Q: What does DFT-r2SCAN give for hexagonal BaPt3Cu2 [P6/mmm]?
A: The plasma frequency along the a axis is 3.6 eV and the Drude plasma energy ħω_p in the c direction is 3.5 eV.

Task: estimate the PBEsol + spin-orbit coupling result for orthorhombic HfTa2C3 [Immm].
Answer: plasma frequency 6.7 eV, square root of the mean-square Fermi velocity 0.83 ×10⁶ m/s, electron–phonon coupling-weighted log-average phonon energy ħω_log 27 meV, α²F(ω)/ω-weighted RMS phonon energy 44 meV, λ⟨ω²⟩ 1200 meV² and λ-weighted median phonon energy 20 meV

Task: estimate the DFT-r2SCAN result for LaCuSb2 [P4/nmm].
Answer: plasma frequency along the a axis 5.7 eV and Drude plasma energy ħω_p in the c direction 1.5 eV

Q: What does PBEsol + spin-orbit coupling give for orthorhombic ScPtGe [Pnma]?
A: The plasma frequency is 3.6 eV, the square root of the mean-square Fermi velocity is 0.47 ×10⁶ m/s, the D(E_F) including both spins is 0.38 per eV per atom, the λ_ep is 0.44, the electron–phonon transport coupling constant λ_tr is 0.44 and the phonon energy at 50% of the integrated transport EPC strength λ_tr is 13 meV.

Q: What does DFT-r2SCAN give for rhombohedral CuGeAsTe [R3m]?
A: The plasma frequency is 2.6 eV, the square root of the mean-square Fermi velocity is 0.51 ×10⁶ m/s, the D(E_F) including both spins is 0.24 per eV per atom, the λ_ep is 0.27, the electron–phonon transport coupling constant λ_tr is 0.30 and the phonon energy at 50% of the integrated transport EPC strength λ_tr is 12 meV.

Q: What does DFT-r2SCAN give for Ba2Ru2As2N [C2/m]?
A: The plasma frequency is 2.4 eV, the square root of the mean-square Fermi velocity is 0.33 ×10⁶ m/s, the D(E_F) including both spins is 0.45 per eV per atom, the λ_ep is 0.47, the electron–phonon transport coupling constant λ_tr is 0.46 and the phonon energy at 50% of the integrated transport EPC strength λ_tr is 16 meV.

Task: estimate the PBEsol + spin-orbit coupling result for hexagonal YIr3B2 [P6/mmm].
Answer: plasma frequency along the a axis 2.9 eV and Drude plasma energy ħω_p in the c direction 5.8 eV

Task: estimate the DFT-r2SCAN result for tetragonal LiNi2P2 [I4/mmm].
Answer: plasma frequency 4.5 eV, square root of the mean-square Fermi velocity 0.46 ×10⁶ m/s, D(E_F) including both spins 0.48 per eV per atom, λ_ep 0.38, electron–phonon transport coupling constant λ_tr 0.41 and phonon energy at 50% of the integrated transport EPC strength λ_tr 20 meV

Task: estimate the DFT-r2SCAN result for tetragonal Zr2N [I4_1/amd].
Answer: plasma frequency along the a axis 3.2 eV and Drude plasma energy ħω_p in the c direction 3.3 eV

Task: estimate the DFT-r2SCAN result for orthorhombic Ca4Cu3Zn [Pmm2].
Answer: plasma frequency along the a axis 4.2 eV, ω_p (E ∥ b) 5.2 eV and Drude plasma energy ħω_p in the c direction 3.4 eV

Task: estimate the DFT-r2SCAN result for ω-Hf.
Answer: plasma frequency along the a axis 3.6 eV and Drude plasma energy ħω_p in the c direction 3.4 eV

Q: What does DFT-r2SCAN give for hexagonal HfTiB4 [P6/mmm]?
A: The plasma frequency is 4.2 eV, the square root of the mean-square Fermi velocity is 0.74 ×10⁶ m/s, the electron–phonon coupling-weighted log-average phonon energy ħω_log is 46 meV, the α²F(ω)/ω-weighted RMS phonon energy is 60 meV, the λ⟨ω²⟩ is 440 meV² and the λ-weighted median phonon energy is 40 meV.

Q: What does PBEsol + spin-orbit coupling give for ZrPtGa [P-62c]?
A: The plasma frequency is 1.6 eV, the square root of the mean-square Fermi velocity is 0.22 ×10⁶ m/s, the D(E_F) including both spins is 0.33 per eV per atom, the λ_ep is 0.36, the electron–phonon transport coupling constant λ_tr is 0.37 and the phonon energy at 50% of the integrated transport EPC strength λ_tr is 13 meV.

Task: estimate the DFT-r2SCAN result for tetragonal YSc4Pd5 [P4/mmm].
Answer: plasma frequency along the a axis 6.2 eV and Drude plasma energy ħω_p in the c direction 3.1 eV

Q: What does DFT-r2SCAN give for orthorhombic LiBaGe2 [Pnma]?
A: The plasma frequency is 2.9 eV, the square root of the mean-square Fermi velocity is 0.64 ×10⁶ m/s, the electron–phonon coupling-weighted log-average phonon energy ħω_log is 15 meV, the α²F(ω)/ω-weighted RMS phonon energy is 20 meV, the λ⟨ω²⟩ is 86 meV² and the λ-weighted median phonon energy is 13 meV.

Task: estimate the DFT-r2SCAN result for tetragonal SrRh2P2 [I4/mmm].
Answer: plasma frequency 4.3 eV, square root of the mean-square Fermi velocity 0.49 ×10⁶ m/s, D(E_F) including both spins 0.56 per eV per atom, λ_ep 0.59, electron–phonon transport coupling constant λ_tr 0.64 and phonon energy at 50% of the integrated transport EPC strength λ_tr 15 meV